DFT results

Compound  Space group  Case  expt.  Method  Remark  E_form [eV per atom]
In3Au2P5  P4/mmm  -  -  PET-OMat-S (machine-learned potential)  -  0.15
LiCr(CO3)2  R-3, #148  -  -  r2SCAN+U  -  -1.94
PbFeO3  R-3  -  -  r2SCAN+U  -  -1.30
GdLu3O6  Ibca, #73  -  -  r2SCAN  -  -3.82
TiVCu4Al2  P4/mmm, #123  -  -  r2SCAN  -  -0.22
Hf3SiO8  I-42m, #121  -  -  r2SCAN  -  -3.57
Sc2BiSb  P-6m2  -  -  MACE-MPA-0 (machine-learned potential)  -  -0.81
Ca2Ge7O16  P-4b2, #117  -  -  r2SCAN  -  -2.12
TaNb2AsBi2  Imm2, #44  -  -  SG4  -  0.02
Cs2NaVH6  P-3m1, #164  -  -  r2SCAN  -  -0.23
TlAlS2  I-4m2, #119  -  -  PET-MAD-S 1.6 (machine-learned potential)  -  -1.02
BaLa2F8  P-1, #2  no spin  -  PBE0  -  -4.29
delta′-LiAl3  Pm-3m  -  -  r2SCAN+rVV10  -  -0.08
Ga5Al2As3Sb4  R3m, #160  -  -  PBEsol  -  -0.19
La8Ge5I  I-4, #82  -  -  r2SCAN  -  -0.98
V5Mo2Cr2  P-1, #2  -  -  r2SCAN  -  0.00
LiAc2NbO6  P21/c, #14  -  -  r2SCAN  -  -3.31
Ti2SnPtSe8  P2/m  -  -  rVV10  -  -0.63
Na3Mn2ZrSe6  C2/m, #12  -  -  r2SCAN  -  -1.25
Li3PO4  P-3m1, #164  -  Li3PO4 (lithiophosphatite): formation enthalpy = -2092 kJ/mol (298 K)  r2SCAN+D3(BJ)  -  -2.61
CeMnAl2  Cmcm, #63  -  -  r2SCAN  -  -0.36
C12H15ClN4O3  P-1, #2  -  -  r2SCAN+rVV10  -  -0.28
V4Mo4Cr  I4/mmm, #139  -  -  r2SCAN  -  -0.07
Cs2Rb6TeSe3  Fmm2, #42  -  -  N12  -  -0.90
Pd4Cu5B  C2/m, #12  -  -  r2SCAN  -  -0.10
LuAu2  I4/mmm  -  -  r2SCAN+rVV10, corrected for spin-orbit coupling  -  -0.93
Ti2Ni  Cmcm, #63  -  Ti2Ni (Fd-3m): formation enthalpy = -20 kcal/mol (298 K)  LDA  doubtful: it includes the strain energy of another functional's geometry  -0.28
Zr3N2  R-3c, #167  -  -  r2SCAN  -  -1.58
Ba2CaMgPb2  Pmc21, #26  1 + 1 superlattice  -  PBEsol  -  -0.57
YGeAsO6  P-31c  -  -  r2SCAN  -  -2.31
MgHg2Cd2Se5  I-4m2, #119  -  -  r2SCAN+rVV10  -  -0.67
CaFeSi2O6  C2/c, #15  -  formation enthalpy = -2845.4 kJ/mol, or -2.949 eV/atom (hedenbergite, 298 K)  HSEsol  -  -2.83